DFT results

At the r²SCAN+U+rVV10 level, CrIn4Br7 (C2/m, #12) shows an average Bader volume of In of 28.1 Å³, an average Bader volume of Cr of 10.8 Å³ and an average Bader volume of Br of 33.8 Å³.

According to r²SCAN with independent particles and G0W0's gap, LiScGeS4 (Pnma) (gap: G0W0, wavelength: 589, thickness: 500) has a spread of the absorption onset energy E_onset between polarisations of 0.12 eV, an α at λ = 589 nm of 0.00 per μm, a theoretical maximum solar cell efficiency for a film 500 nm thick of 1.1 %, an electronic contribution to the relative permittivity at the independent-particle level of 5.26 and a νd of 17.1.

At the r²SCAN with HSE06 band edges level, a phosphorus-for-silicon substitution (P_Si) in CdCu2SiTe2S2 (Fmm2, #42) shows a number of singly occupied orbitals in the +1 charge state of 0.00, a number of singly occupied orbitals in the 0 charge state of 1 and a number of singly occupied orbitals in the -1 charge state of 0.00.

At the r²SCAN level, the (112) surface of ThIr2Si2 (P4/nmm) (ending in IrSi over Th2Ir2Si2) shows a workfunction of 4.06 eV.

At the r²SCAN level, a pair of Ge_Ir and Ir_Ge antisite defects in IrGe4 (P3121, #152) (charge: 0) shows a ΔE for site exchange of a nearby atom pair of 2.44 eV.

At the r²SCAN + SOC level, p-type carriers in BiSr4SbO (I4mm, #107) (remark: The undoped crystal's own electrons and holes change the coefficient by 10 μV/K or more up to 10¹⁸ per cm³ at 900 K, and the second set's often at heavier doping and lower temperature too. Those values hang on the gap, and on giving electrons and holes the same relaxation time. r2SCAN usually makes a gap too narrow. HSE06 gives these bands a gap of 1.11 eV) shows a Seebeck coefficient at 900 K and a carrier concentration of 1e+18 cm⁻³ of 561 μV/K, a Seebeck coefficient at 900 K and a carrier concentration of 1e+19 cm⁻³ of 384 μV/K, a Seebeck coefficient at 900 K and a carrier concentration of 1e+20 cm⁻³ of 199 μV/K and a Seebeck coefficient at 900 K and a carrier concentration of 1e+21 cm⁻³ of 64 μV/K.

According to r²SCAN with independent particles and HSE06's gap, at 589 nm, Ga2MgGeN4 (I-42m, #121) (gap: HSE06, wavelength: 589, thickness: 500) has a n at 589 nm (for ħω < direct Eg) of 2.25 and a birefringence at 589 nm (if below the direct band gap) of 0.020.

According to r²SCAN, SnAg2La (Fm-3m, #225) (remark: metallic, and in good metals electrons carry most of the heat) has a K/μ of 3.84, a P-wave velocity VP of 3.43 km/s, a shear wave velocity of 1.51 km/s, a mean sound speed of 1.70 km/s, a Debye characteristic temperature of 177 K and a lower limit of lattice thermal conductivity of 0.44 W/m·K.

According to PBEsol+DMFT, V2Ta3 (I4/mmm, #139) has a highest long-lived on-site d-electron moment in the paramagnetic (PM) phase of 0.483 μ_B, a max. instantaneous d moment of 1.904 μ_B and a quasiparticle mass renormalization of 1.260.

At the r²SCAN level, Ta3MoMn2 (P4/mmm) shows a perceptual lightness L* of 81, a colour parameter a* of -1, a b* coordinate in CIELAB colour space of 0.00 and a chroma C* of 1.

According to r²SCAN, Sc2Gd2Ge2C (I4/mmm, #139) has an average Bader charge of Gd of 1.57 e, an average Bader charge of Sc of 1.60 e, an average Bader charge of Ge of -2.08 e and an average Bader charge of C of -2.17 e.

According to r²SCAN shifted to the HSE06 gap, Ho3ONSe2 (C2/m) (remark: 4f levels left out) has a photon energy at which the direct absorption coefficient reaches 1 μm⁻¹ of 3.30 eV, a computed onset energy in excess of the band gap Eg of 0.31 eV, a photon energy at which the direct absorption coefficient reaches 10 μm⁻¹ of 3.67 eV, an absorption coefficient at 589 nm from direct transitions of 0.00 per μm and a photovoltaic efficiency limit of a 0.5 μm film from direct optical transitions of 2.4 %.

At the r²SCAN+rVV10 level, UZnRbTe3 (P21/m, #11) shows an energy above the convex hull of 36 meV per atom, a cohesive energy (E_coh) of 3.64 eV per atom, a density of 5.85 g/cm3 and a formation energy E_f calculated with spin–orbit coupling (SOC) of -0.948 eV per atom.

According to r²SCAN, Sn2IrBa (Cmcm, #63) has a C44 of 25.5 GPa, a C55 of 59.9 GPa and a C66 of 18.9 GPa.

At the r²SCAN level, Hf2N2S (P-3m1, #164) shows an energy separation ΔE to the next valence band of 0.89 eV.

According to GW (G0W0 from r²SCAN), BaTa2O6 (Pbam) has a computed minimum direct band gap of 5.54 eV, a Z(VBM) of 0.76, a Z_CBM of 0.81, a computed E_gap with SO coupling of 4.86 eV and a computed smallest direct gap including spin–orbit coupling (SOC) of 5.51 eV. As measured, BaTa2O6 (orthorhombic) has a band gap of 4.1 eV. As measured, BaTa2O6 (tetragonal, P4/mbm) has a band gap of 3.8 eV.